- orthorhombic Al2Se3 [#44]: PBEsol unit cell volume 245.4 Å³, number of atoms in the cell 10, volume per atom 24.54 Å³
- monoclinic SrIr3P2 [#12]: r2SCAN unit cell volume (Z = 6) 586.4 Å³
- rhombohedral CuNbO3 [#148]: PBEsol unit cell volume (hexagonal axes) 333.8 Å³, number of atoms in the cell 30
- trigonal NaCaLuF6 [#143]: PBEsol unit cell volume 106.2 Å³, number of formula units Z 1, volume per atom 11.80 Å³
- tetragonal Pd4Cu3Sb [#123]: r2SCAN+rVV10 unit cell volume (8 atoms) 113.4 Å³
- LaAuPdGe2 [I-4m2]: r2SCAN+D3(BJ)-ATM unit cell volume (10 atoms) 199.3 Å³, volume per atom 19.93 Å³
- orthorhombic CdZnTe2 [#31]: PET-OMat-S (machine-learned potential) unit cell volume 262.2 Å³, number of atoms in the cell 8, volume per atom 32.77 Å³
- monoclinic Pt2NiCu5 [#12]: PBEsol unit cell volume (16 atoms) 199.5 Å³, volume per atom 12.47 Å³
- hexagonal ScMn6Ga2Ge4 [#191]: PBE unit cell volume 184.5 Å³, number of atoms in the cell 13
- orthorhombic Sn2Ge3SeTe4 [#44]: HISS unit cell volume 579.4 Å³, number of formula units Z 2
- A15 Nb3Os: WC unit cell volume 133.6 Å³, number of atoms in the cell 8
- tetragonal Sc4ZrZn [#123]: r2SCAN+SOC unit cell volume 135.8 Å³, number of atoms in the cell 6
- orthorhombic NbMoB [#63]: r2SCAN unit cell volume (12 atoms) 154.3 Å³
- rhombohedral CsK2Cu3P2 [#166]: r2SCAN+rVV10 unit cell volume (hexagonal axes) 574.1 Å³, number of formula units Z 3
- VBPO [P4/nmm]: SevenNet-0 (machine-learned potential) (remark: doubtful: it relaxed to a cell whose proportions differ from the given one's by over 8%) unit cell volume 94.65 Å³, number of atoms in the cell 8
- orthorhombic Hf2NbSb [#40]: PBEsol unit cell volume (16 atoms) 316.2 Å³
- tetragonal NbAl [#123]: PET-OMat-S (machine-learned potential) unit cell volume 33.98 Å³, number of formula units Z 1
- tetragonal Cu2CdGeTe4 [#121]: HSEsol unit cell volume (Z = 2) 445.1 Å³, volume per atom 27.82 Å³
- Hf2TaMoS4Se4 [C2/m]: rVV10 (remark: not the ground state) unit cell volume 544.5 Å³, number of atoms in the cell 24
- Sn3ZnO4 [Pmm2]: MACE-MPA-0+D3(BJ) (machine-learned potential) unit cell volume (Z = 1) 143.9 Å³
- Au [Fm-3m]: LDA unit cell volume (4 atoms) 66.62 Å³
- beta-NiGa: PBEsol unit cell volume (2 atoms) 23.72 Å³
- rhombohedral In4GaAl2P7 [#160]: PBEsol unit cell volume (hexagonal axes, Z = 3) 972.2 Å³
- rhombohedral Mg3Zn3Se4O2 [#155]: MACE-MPA-0+D3(BJ) (machine-learned potential) unit cell volume (hexagonal axes) 688.6 Å³, number of formula units Z 3
- monoclinic Au4Ag2Bi3 [#12]: HSE06 unit cell volume 399.0 Å³, number of formula units Z 2, volume per atom 22.17 Å³
- orthorhombic GaVO4 [#26]: PBE unit cell volume 137.6 Å³, number of atoms in the cell 12
- hexagonal FeGe: PET-OMat-S (machine-learned potential) unit cell volume 86.43 Å³, number of atoms in the cell 6, volume per atom 14.41 Å³
- hexagonal Ta4Co3 [#191]: r2SCAN unit cell volume (7 atoms) 100.8 Å³
- zincblende SiGe [#216]: PBEsol unit cell volume (8 atoms) 170.0 Å³, volume per atom 21.25 Å³
- monoclinic Sr2PbO4 [#11]: MACE-MPA-0 (machine-learned potential) unit cell volume (14 atoms) 273.6 Å³, volume per atom 19.54 Å³
- Al2S2ClBr [Cm]: HSE06+D3 unit cell volume 319.1 Å³, number of formula units Z 2, volume per atom 26.59 Å³
- trigonal HfTe2 [#164]: PBE+D3(BJ) unit cell volume (3 atoms) 85.62 Å³